First-principles data

HSE12s predicts that Mn₃Se₄ (Fd3̄m, no. 227) has a total spin moment of 3.00 μB/formula unit.
r2SCAN+rVV10 gives Sr₃In₂O₅Cl₂ (P4₂/mnm, no. 136) a total spin moment of 0.00 μB/formula unit.
r2SCAN meta-GGA predicts that YScZrO₅ (P1̄, no. 2) has a total spin moment of 0.00 μB/formula unit.
DFT (PBE) gives CsRhSn2S6 (C2/m) a total spin moment of 0.00 μB/formula unit.
r2SCAN meta-GGA predicts that orthorhombic BeSiN2 (Pna21) has a total spin moment of 0.00 μB/formula unit.
r2SCAN+rVV10 gives LaPaC₂ (R3̄m, no. 166) a total spin moment of 0.00 μB/formula unit.
r2SCAN+rVV10 predicts that Ta₄Nb₃Te₁₄ (C2/m, no. 12) has a total spin moment of 0.00 μB/formula unit.
r2SCAN+D4 predicts that TiGe₄Te₅ (Cm, no. 8) has a total spin moment of 0.00 μB/formula unit.
optB86b-vdW predicts that Sr2Pd2Mn2Si3Ge (C2) (remark: another spin order may be lower) has a total spin moment of 5.46 μB/formula unit.
PBEsol+SOC predicts that MnFe₂Ge (F4̄3m, no. 216) has a total spin moment of 3.13 μB/formula unit.
r2SCAN meta-GGA gives BaMg₂Rh₄Ge₂ (P4/mmm, no. 123) a total spin moment of 0.00 μB/formula unit.
r2SCAN meta-GGA gives Lu₂Co₃Ga₉ (Cmcm, no. 63) a total spin moment of 0.00 μB/formula unit.
r2SCAN meta-GGA predicts that Zr₃Tc₂Pd (P4/mmm, no. 123) has a total spin moment of 0.00 μB/formula unit.
r2SCAN meta-GGA gives NiBe2 (Pnma) a total spin moment of 0.00 μB/formula unit.
r2SCAN+rVV10 gives radium carbonate (RaCO₃) (Pbcm, no. 57) a total spin moment of 0.00 μB/formula unit.
r2SCAN meta-GGA predicts that KMo₂Se₂ (P6̄m2, no. 187) has a total spin moment of 0.00 μB/formula unit.
r2SCAN meta-GGA gives NaMgN (Pbcm) a total spin moment of 0.00 μB/formula unit.
DFT (PBE) gives PON (R3m) a total spin moment of 0.00 μB/formula unit.
r2SCAN meta-GGA predicts that ScPtGa (Pnma) has a total spin moment of 0.00 μB/formula unit.
r2SCAN meta-GGA predicts that Ta₄W₄CuCd (C2/m, no. 12) has a total spin moment of 0.00 μB/formula unit.
r2SCAN meta-GGA gives LiLaSn (P6₃mc, no. 186) a total spin moment of 0.00 μB/formula unit.
PBE+D3(BJ) gives VSSe (P6̄m2, no. 187) (remark: another spin order may be lower) a total spin moment of 0.77 μB/formula unit.
DFT (PBEsol) gives MnZn (Pm3̄m, no. 221) (remark: not the ground state) a total spin moment of 2.79 μB/formula unit.
r2SCAN meta-GGA gives BiRuO₄ (P2₁/c, no. 14) a total spin moment of 0.00 μB/formula unit.